Ce10Co2Si5 [I422, tetragonal]; r2SCAN meta-GGA; lead of parallel spins over the best other order: -3.7 meV per magnetic atom